DFT results

[r²SCAN] Ni₄CuSb (C2/m): absorption of a small sphere in water (400 to 700 nm) = 21 μm²/μm³, absorption of a small sphere in water (700 to 1350 nm) = 5.5 μm²/μm³
[r²SCAN] Y₄CoAg (F4̄3m): reflectance (450 nm) = 62 %, reflectance (550 nm) = 55 %, reflectance (633 nm) = 57 %, reflectance (650 nm) = 57 %
[r²SCAN + spin-orbit coupling] Rb2AgPS4 (P-1), holes: highest power factor over relaxation time (300 K) = 11 ×10¹⁰ W/(m K² s), highest power factor over relaxation time (600 K) = 13 ×10¹⁰ W/(m K² s), highest power factor over relaxation time (900 K) = 14 ×10¹⁰ W/(m K² s)
[PET-OMat-S (machine-learned potential)] Ti₃AuZn₂ (P4mm): shear modulus (Hill average) = 38.34 GPa, Young's modulus (Hill average) = 103.6 GPa, elastic constant C11 = 127.5 GPa, elastic constant C12 = 112.8 GPa, elastic constant C13 = 105.1 GPa, elastic constant C33 = 141.2 GPa
[vdW-DF2] TaNi₂Si₂ (I4/mmm): lowest optical phonon at the zone centre (negative if imaginary) = 105.9 cm⁻¹
[PET-OMat-S (machine-learned potential)] Ti6Al2N (Fm-3m), Hf substituting for Ti, 1 in 24: substitution energy = 0.27 eV
[MACE-MPA-0 (machine-learned potential)] YCu₂BiO₂Se₂ (Cmm2), P = 5 GPa: volume = 16.4 Å³/atom
[r²SCAN] Ta₂Nb₃Al (Cmmm): plasma frequency = 4.44 eV, rms Fermi velocity = 3.59 ×10⁵ m/s, resistivity times mean free path = 9.88 ×10⁻¹⁶ Ω m², lowest plasma frequency = 3.63 eV, highest plasma frequency = 5.43 eV, resistivity times mean free path along best axis = 6.89 ×10⁻¹⁶ Ω m²